DFT results

Compound  Symmetry  Method  Result
Li$_5$TlO$_4$  P4$_2$/nmc  DFT (r2SCAN)  nearest neighbours (Li–O) 1.84 Å; nearest neighbours (Tl–O) 2.09 Å
CaY2Rh9  R-3m  DFT (r2SCAN)  nearest neighbours (Rh–Rh) 2.60 Å; nearest neighbours (Y–Rh) 2.99 Å; nearest neighbours (Ca–Rh) 3.03 Å
Ti$_4$VIr$_5$  Pmmm  DFT (r2SCAN)  nearest neighbours (V–V) 2.54 Å; nearest neighbours (Ti–Ir) 2.61 Å; nearest neighbours (V–Ir) 2.65 Å
Sr7Hf(BO3)6  R-3  DFT (r2SCAN)  nearest neighbours (B–O) 1.36 Å; nearest neighbours (Hf–O) 2.07 Å; nearest neighbours (Sr–O) 2.48 Å
Hf$_3$SbS$_8$  R$\bar{3}$m  r2SCAN+rVV10  nearest neighbours (Hf–S) 2.55 Å; nearest neighbours (Sb–S) 2.59 Å
Eu$_2$Sn$_2$O$_7$ pyrochlore  -  DFT (r2SCAN)  nearest neighbours (Sn–O) 2.06 Å; nearest neighbours (Eu–O) 2.27 Å
ZrTe3O8  Ia-3  DFT (r2SCAN)  nearest neighbours (Te–O) 1.87 Å; nearest neighbours (Zr–O) 2.08 Å
LiPaCSe  R$\bar{3}$m  DFT (r2SCAN)  nearest neighbours (Pa–C) 2.31 Å; nearest neighbours (Li–Se) 2.46 Å
AgScO$_2$  P6$_3$/mmc  DFT (r2SCAN)  nearest neighbours (Ag–O) 2.08 Å; nearest neighbours (Sc–O) 2.11 Å
Cu$_2$ZnGeTeS$_3$  Cm  DFT (r2SCAN)  nearest neighbours (Ge–S) 2.27 Å; nearest neighbours (Cu–S) 2.29 Å; nearest neighbours (Zn–S) 2.35 Å; nearest neighbours (Cu–Te) 2.56 Å
Mn3Rh2Te8  C2/m  r2SCAN+rVV10  nearest neighbours (Rh–Te) 2.65 Å; nearest neighbours (Mn–Te) 2.72 Å
NiRh$_4$Al$_5$  P4/mmm  DFT (r2SCAN)  nearest neighbours (Ni–Al) 2.50 Å; nearest neighbours (Rh–Al) 2.57 Å
LiGaP2Se6  P-31c  r2SCAN+rVV10  nearest neighbours (P–Se) 2.20 Å; nearest neighbours (Ga–Se) 2.62 Å; nearest neighbours (Li–Se) 2.76 Å
Ba2MgPt4Zn3  P-4m2  DFT (r2SCAN)  nearest neighbours (Pt–Zn) 2.56 Å; nearest neighbours (Mg–Pt) 2.66 Å; nearest neighbours (Ba–Zn) 3.36 Å
Y2Au2Zn15  R-3m  DFT (r2SCAN)  nearest neighbours (Zn–Zn) 2.52 Å; nearest neighbours (Au–Zn) 2.68 Å; nearest neighbours (Y–Au) 3.01 Å
Co$_2$AgZn$_3$  Cmmm  DFT (r2SCAN)  nearest neighbours (Co–Zn) 2.54 Å; nearest neighbours (Ag–Zn) 2.62 Å